We ran DFT-HSE06 on the (105) surface of Ba2Zn3As2O2 (I4/mmm) (ending in half a plane of O over Zn, from the bulk band edges) and found that its VBM depth below vacuum is 3.77 eV.
We ran DFT-r2SCAN on TbB2C (Pbam) (remark: 4f moments left out) and found that its net spin moment is 0.00 μB per atom.
When Sc2Rh (Fd-3m) is calculated with DFT-r2SCAN, the shortest Sc–Rh distance is 2.71 angstrom.
When Sr4MgZnSb4 (Cm) ((001) in-plane biaxial strain of +1.5%) is calculated with PET-OMAD-S (machine-learned potential), the strain energy Es is 2.616 meV atom⁻¹ and the mean in-plane normal stress in the tension-positive convention is 0.886 GPa.
When NbWSe2Te2 (P3m1) is calculated with r2SCAN+rVV10, the lowest optical phonon frequency at Γ (imaginary shown as negative) is 20.18 cm⁻¹.
We ran DFT-r2SCAN on Ca3Ag9Ga2 (Immm) and found that its plasma energy ħω_p is 4.50 eV, its rms electron group velocity at EF is 6.84 ×10⁵ m/s, its ρ0λ product is 17.9 ×10⁻¹⁶ Ω m², its plasma frequency along the direction where it is lowest is 3.69 eV, its largest principal plasma frequency is 5.66 eV and its ρ × λ (best axis) is 11.8 ×10⁻¹⁶ Ω m².
We ran DFT-PBEsol on CuCd2AlS4 (I-4) and found that its calculated direct gap Eg,dir is 0.946 eV.
We ran DFT-r2SCAN on Co2B (I4/mcm) and found that its calculated band gap is 0.00 eV. Experimentally, it has a band gap of 0 eV (a metal, no gap).
When Cu2MnSnTeSe3 (Cm) is calculated with r2SCAN+rVV10, the size of the Mn NMR quadrupolar coupling CQ is 12.4 MHz, the highest Mn NQR frequency is 3.63 MHz, the electric field gradient Vzz at Sn is -2.87 ×10²¹ V/m², the tin electric field gradient (EFG) asymmetry parameter is 0.27, the electric field gradient Vzz at Te is 44.7 ×10²¹ V/m² and the tellurium electric field gradient (EFG) asymmetry parameter is 0.08.
When Ti3SeS5 (R3) is calculated with rVV10, the average DOS within approximately ±0.2 eV of the Fermi level is 0.171 states/eV per atom.
When TiCuGa (P63/mmc) is calculated with DFT-r2SCAN, the electric field gradient Vzz at Ti is -6.09 ×10²¹ V/m², the titanium electric field gradient (EFG) asymmetry parameter is 0.09, the size of the Ti NMR quadrupolar coupling CQ is 36.4 MHz, the highest Ti NQR frequency is 7.79 MHz, the electric field gradient Vzz at Cu is 1.83 ×10²¹ V/m² and the copper electric field gradient (EFG) asymmetry parameter is 0.13.
When La2Ag4Ga3Sn (P-4m2) is calculated with DFT-r2SCAN, the ε″ (interband, 3 eV) is 10 and the ε″ (interband, 5 eV) is 6.7.
When P21/m ZrSe3(001) on Pn-3m Cu2O(110) is calculated with r2SCAN+rVV10 with HSE06 band edges, the VBO (ZrSe3 relative to Cu2O) is -0.0469 eV and the CBO (ZrSe3 relative to Cu2O) is -1.05 eV.
When Al5Se8 (F-43m) is calculated with DFT-r2SCAN, the plasma energy ħω_p is 1.99 eV, the rms electron group velocity at EF is 2.27 ×10⁵ m/s and the ρ0λ product is 30.1 ×10⁻¹⁶ Ω m².
When PdGa2Br8 (C2/m) is calculated with r2SCAN+rVV10, the formation energy relative to the convex hull is 1 meV atom⁻¹, the atomisation energy per atom is 2.80 eV/atom and the crystallographic density Dx is 4.31 g/cm3.
We ran DFT-HSE06 on V_O-H_i in bromellite (BeO) and found that its charge-state transition level (-3/-1) referenced to the VBM is 8.39 eV and its charge-state transition level (-3/-1) under the CBM is 1.18 eV.